Cs2ZrMo(CN)6 (space group Fm-3m, cubic) was studied in r2SCAN meta-GGA, where its formation energy equals -0.42 eV atom⁻¹. Within r2SCAN+rVV10, CdSi4P4Cl2 (space group P-3m1, trigonal) is found to have a formation energy of -0.49 eV atom⁻¹.